{"compound": "β-Si3N4", "system": "temperature: 300", "method": "Boltzmann equation in r2SCAN", "mean lattice thermal conductivity in r2SCAN at 300 K [W/(m K)]": 194.2, "lattice thermal conductivity in its worst direction at 300 K by the Boltzmann equation in r2SCAN [W/(m K)]": 133.00, "ratio of the best direction's lattice thermal conductivity to the worst's at 300 K by the Boltzmann equation in r2SCAN": 2.38, "mean width of the phonons, as a share of their frequency, at 300 K by the Boltzmann equation in r2SCAN [%]": 0.18, "share of the lattice thermal conductivity that is tunnelling between modes at 300 K by the Boltzmann equation in r2SCAN [%]": 0.10, "expt.": "thermal conductivity = 30 W/(m K) (ceramic, hot-pressed, average of commercial grades)"}